According to r²SCAN, LaPdPt (Cmcm) has an E above hull of 49 meV atom⁻¹, an energy of cohesion of 5.56 eV/atom, a total DOS at the Fermi energy of 0.31 per eV per atom, an unrenormalised electronic heat capacity coefficient of 2.22 mJ/(mol K²), a mass per unit volume of 11.6 g/cm3 and a spin-orbit-corrected formation energy per atom of -0.967 eV/atom.
At the r²SCAN level, Ag2Au4In (I4/mmm) shows an E above hull of 83 meV atom⁻¹, an energy of cohesion of 3.17 eV/atom, a total DOS at the Fermi energy of 0.29 per eV per atom, an unrenormalised electronic heat capacity coefficient of 4.76 mJ/(mol K²), a mass per unit volume of 13.85 g/cm3 and a spin-orbit-corrected formation energy per atom of -0.041 eV/atom.